DFT results

- Y4As2TeSe (P2/m, No. 10): r²SCAN+rVV10 energy above hull 23 meV/atom, cohesive energy 5.46 eV/atom, states at Fermi level 0.37 per eV per atom, unenhanced Sommerfeld coefficient 6.96 mJ/(mol K²), density 5.81 g/cm³, formation energy with spin-orbit coupling -1.872 eV/atom
- Ir2Nb (I41/amd, No. 141): r2SCAN energy above hull 14 meV/atom, cohesive energy 7.53 eV/atom, states at Fermi level 0.53 per eV per atom, unenhanced Sommerfeld coefficient 3.72 mJ/(mol K²), density 17.34 g/cm³, formation energy with spin-orbit coupling -0.634 eV/atom
- In3Ni3Mg2 (P63/mcm, No. 193): r2SCAN energy above hull 79 meV/atom, cohesive energy 3.21 eV/atom, states at Fermi level 0.32 per eV per atom, unenhanced Sommerfeld coefficient 6.08 mJ/(mol K²), density 7.11 g/cm³
- Ir6MnNb (P-6m2, No. 187): r2SCAN energy above hull 47 meV/atom, cohesive energy 6.97 eV/atom, states at Fermi level 0.55 per eV per atom, unenhanced Sommerfeld coefficient 10.40 mJ/(mol K²), density 18.7 g/cm³, formation energy with spin-orbit coupling -0.418 eV/atom
- RuLa3Ge (Pm, No. 6): r2SCAN energy above hull 31 meV/atom, cohesive energy 4.99 eV/atom, states at Fermi level 0.63 per eV per atom, unenhanced Sommerfeld coefficient 7.40 mJ/(mol K²), density 6.90 g/cm³
- AlNb3C2 (P63/mmc, No. 194): r2SCAN energy above hull 0.0 meV/atom, cohesive energy 6.99 eV/atom, states at Fermi level 0.24 per eV per atom, unenhanced Sommerfeld coefficient 3.36 mJ/(mol K²), density 6.79 g/cm³
- Co2RhSi2 (P4/mbm): r2SCAN energy above hull 129 meV/atom, cohesive energy 5.26 eV/atom, states at Fermi level 0.64 per eV per atom, unenhanced Sommerfeld coefficient 7.50 mJ/(mol K²), density 8.11 g/cm³
- RhMnBa2O6 (Fm-3m, No. 225): r²SCAN+U energy above hull 109 meV/atom, states at Fermi level 0.43 per eV per atom, unenhanced Sommerfeld coefficient 10.2 mJ/(mol K²), density 6.89 g/cm³
- InCe3K3Se8 (R-3m, No. 166): r²SCAN+rVV10 energy above hull 60 meV/atom, cohesive energy 4.37 eV/atom, states at Fermi level 0.95 per eV per atom, unenhanced Sommerfeld coefficient 33.5 mJ/(mol K²), density 4.50 g/cm³
- PtFeY2C (P4/mmm, No. 123): r2SCAN energy above hull 62 meV/atom, cohesive energy 5.90 eV/atom, states at Fermi level 0.50 per eV per atom, unenhanced Sommerfeld coefficient 5.90 mJ/(mol K²), density 8.15 g/cm³, formation energy with spin-orbit coupling -0.647 eV/atom
- Cu5Si2S7 (C2): r2SCAN energy above hull 0.0 meV/atom, cohesive energy 4.09 eV/atom, states at Fermi level 0.52 per eV per atom, unenhanced Sommerfeld coefficient 17.4 mJ/(mol K²), density 4.07 g/cm³; vs expt.: Cu5Si2S7 (monoclinic): density 4.1 g/cm³
- AlGa2Ta (I-4m2, No. 119): r2SCAN energy above hull 0.0 meV/atom, cohesive energy 4.60 eV/atom, states at Fermi level 0.14 per eV per atom, unenhanced Sommerfeld coefficient 1.28 mJ/(mol K²), density 9.28 g/cm³, formation energy with spin-orbit coupling -0.288 eV/atom
- Cu2Fr3Br7 (I4/mmm, No. 139): r²SCAN+rVV10 energy above hull 32 meV/atom, states at Fermi level 0.24 per eV per atom, unenhanced Sommerfeld coefficient 6.8 mJ/(mol K²), density 5.85 g/cm³, formation energy with spin-orbit coupling -1.207 eV/atom
- antiperovskite Mn3CuN (Pm-3m): r2SCAN energy above hull 0.0 meV/atom, cohesive energy 4.00 eV/atom, states at Fermi level 0.29 per eV per atom, unenhanced Sommerfeld coefficient 3.40 mJ/(mol K²), density 6.60 g/cm³
- InZnAu4Sr (I-4m2, No. 119): r2SCAN energy above hull 30 meV/atom, cohesive energy 3.25 eV/atom, states at Fermi level 0.35 per eV per atom, unenhanced Sommerfeld coefficient 5.74 mJ/(mol K²), density 12.38 g/cm³, formation energy with spin-orbit coupling -0.490 eV/atom
- Au2Rb4Cs2O (I4/mmm, No. 139): r2SCAN energy above hull 65 meV/atom, cohesive energy 2.04 eV/atom, states at Fermi level 0.66 per eV per atom, unenhanced Sommerfeld coefficient 13.95 mJ/(mol K²), density 4.54 g/cm³, formation energy with spin-orbit coupling -0.457 eV/atom